Simulation summary

crystal & symmetry & theory & result \\
\hline
Au4CaBa2Ge3 & P-4m2 & r2SCAN meta-GGA & mean Bader atomic volume of barium 26.3 Å³; mean Bader atomic volume of calcium 14.2 Å³; mean Bader atomic volume of gold 27.6 Å³; mean Bader atomic volume of germanium 21.9 Å³ \\
HfZrIr6 & P4/mmm & r2SCAN meta-GGA & mean Bader atomic volume of hafnium 10.8 Å³; mean Bader atomic volume of zirconium 10.9 Å³; mean Bader atomic volume of iridium 16.9 Å³ \\